First-principles data

Compound; Symmetry; Method; Result
W3Ag; Immm, #71; r²SCAN; unit cell volume (8 atoms) 129.4 Å³
CdCr2SeS3; Imm2, #44; r2SCAN+rVV10; "volume of the unit cell (28 atoms) 557.8 Å³; volume per atom 19.92 Å³"